Computed values

r2SCAN+rVV10 run on C14H11ClN4O2S [P-1] finished: electron density-of-states effective mass = 6.8 m_e, Nc at 300 K = 4.4e+20 cm^-3, CB1–CB2 separation = 0.06 eV, effective mass (holes) = 17 m_e, density-of-states mass md* for holes = 14 m_e, effective density of states in the valence band at 300 K = 1.3e+21 cm^-3
r²SCAN run on MgAgCd2 intermetallic [Pmmn] finished: EFG Vzz (Mg) = -0.21 ×10²¹ V/m², (Vxx − Vyy)/Vzz at the Mg site = 0.75, magnitude of the Mg quadrupole coupling constant = 1.02 MHz, highest Mg NQR frequency = 0.282 MHz, EFG Vzz (Ag) = -0.71 ×10²¹ V/m², (Vxx − Vyy)/Vzz at the Ag site = 0.59
r2SCAN + spin-orbit coupling run on cesium potassium lithium hydride CsKLiH3 [P2_1/m] finished: r2SCAN band gap with spin-orbit coupling = 3.29 eV
r²SCAN run on FeIr8 intermetallic [I4/mmm], +2% equibiaxial strain in (001) finished: average volume per atom = 14.3 Å^3/atom